Calculated properties

We ran r2SCAN+rVV10 on ScInTe3 (space group Pnma) and found that its calculated direct gap E_g^dir is 1.15 eV.
We ran PBE0 on CsAg2I3 (space group Pnma) and found that its calculated direct gap E_g^dir is 4.09 eV and its crystal density is 4.70 g/cm^3.
We ran r2SCAN on SrFeTeO6 (space group C2) and found that its calculated direct gap E_g^dir is 1.00 eV and its calculated band-gap energy (incl. SOC) is 0.86 eV.
Measurements on Cs2CdSn3Se8 (P212121) find a band gap of 2.16 eV (orthorhombic). When Cs2CdSn3Se8 (space group P212121) is calculated with AM05, the calculated direct gap E_g^dir is 1.41 eV.
We ran HSE06 on C13H9N5Cl2 (space group P-1) and found that its calculated direct gap E_g^dir is 4.24 eV.
We ran HSE06 on SnGe2Si3 (space group P-3m1) and found that its calculated direct gap E_g^dir is 0.38 eV.
We ran r2SCAN on InNbO3 (space group Pca2_1) (non-spin-polarized) and found that its calculated direct gap E_g^dir is 1.15 eV.
When C14H26N4O10 (space group P-1) is calculated with HSE06, the calculated direct gap E_g^dir is 4.41 eV and the calculated band-gap energy (incl. SOC) is 4.39 eV.
When LiCa2InCl6 (space group R3) is calculated with r2SCAN+rVV10, the calculated direct gap E_g^dir is 3.69 eV.
When CaCdGe2N4 (space group Pc) is calculated with HSE06, the calculated direct gap E_g^dir is 3.04 eV and the calculated band-gap energy (incl. SOC) is 2.73 eV.
When CuAsO3 (space group R-3) is calculated with HSE06, the calculated direct gap E_g^dir is 0.89 eV, the calculated band-gap energy (incl. SOC) is 0.80 eV and the calculated SOC-corrected minimum direct gap is 0.83 eV.
When AgAm2Cl8 (space group C2/m) is calculated with HSE06, the calculated direct gap E_g^dir is 1.09 eV.
We ran HSE06 on LaGa(PO4)2 (space group P-3) and found that its calculated direct gap E_g^dir is 7.39 eV and its calculated band-gap energy (incl. SOC) is 7.20 eV.
We ran HSE06 on Cu2ZnSiTe2S2 (space group Fmm2) and found that its calculated direct gap E_g^dir is 0.96 eV, its calculated band-gap energy (incl. SOC) is 0.95 eV and its calculated SOC-corrected minimum direct gap is 0.95 eV.
We ran HSE06 on K3TaNb2O6(BO3)2 (space group Cm) and found that its calculated direct gap E_g^dir is 3.97 eV and its calculated band-gap energy (incl. SOC) is 3.86 eV.
We ran HSE06 on BeB2S4 (space group I-4) and found that its calculated direct gap E_g^dir is 3.27 eV, its crystal density is 2.69 g/cm^3 and its energy above the convex hull of competing phases is 37 meV atom⁻¹.
When KEu(SO4)2·H2O (space group P2_1/c) is calculated with r2SCAN, the calculated direct gap E_g^dir is 0.50 eV.
We ran HSE06 on Ag2MnCr2Se6 (space group C2/m) and found that its calculated direct gap E_g^dir is 0.46 eV.
When Co8MnS8 (space group Fm-3m) is calculated with HSE06, the calculated direct gap E_g^dir is 0.87 eV.
When CsBaTaS4 (space group P2_1/m) is calculated with HSE06, the calculated direct gap E_g^dir is 3.67 eV, the calculated band-gap energy (incl. SOC) is 3.61 eV and the calculated SOC-corrected minimum direct gap is 3.67 eV.
We ran r2SCAN+rVV10 on CsKPbCl6 (space group P312) and found that its calculated direct gap E_g^dir is 2.21 eV and its calculated band-gap energy (incl. SOC) is 2.18 eV.
When La2ScTiS6 (space group P2_1/c) is calculated with r2SCAN, the calculated direct gap E_g^dir is 0.52 eV.
We ran HSE06 on NaHSe2 (space group P1) and found that its calculated direct gap E_g^dir is 2.12 eV and its calculated band-gap energy (incl. SOC) is 2.11 eV.
We ran HSE06+D3 on B6O7N5H11 (space group P2_1) and found that its calculated direct gap E_g^dir is 6.35 eV, its crystal density is 1.74 g/cm^3 and its energy above the convex hull of competing phases is 71 meV atom⁻¹.
We ran HSE06 on BaCr10O15 (space group Cmce) and found that its calculated direct gap E_g^dir is 0.86 eV.
We ran r2SCAN on TlThF5 (space group P21/c) and found that its calculated direct gap E_g^dir is 5.22 eV and its calculated band-gap energy (incl. SOC) is 4.90 eV.
We ran HSE06 on C5H6NO7V3 (space group P2_1) and found that its calculated direct gap E_g^dir is 3.05 eV.
When Fr2CuMnCl6 (space group I4/mmm) is calculated with HSE06, the calculated direct gap E_g^dir is 1.90 eV and the calculated band-gap energy (incl. SOC) is 1.80 eV.
We ran HSE06 on C3H7NO2S (space group P21/c) and found that its calculated direct gap E_g^dir is 5.58 eV and its calculated band-gap energy (incl. SOC) is 5.52 eV.
When Cu2HgGeTe3S (space group Cm) is calculated with HSE06, the calculated direct gap E_g^dir is 0.49 eV and the calculated band-gap energy (incl. SOC) is 0.25 eV.
When BaSrCaWO6 (space group Cm) is calculated with HSE06, the calculated direct gap E_g^dir is 4.50 eV, the calculated band-gap energy (incl. SOC) is 4.48 eV and the calculated SOC-corrected minimum direct gap is 4.48 eV.
When CsNaMnBr4 (space group P2_1/m) is calculated with r2SCAN+U+rVV10, the calculated direct gap E_g^dir is 4.12 eV.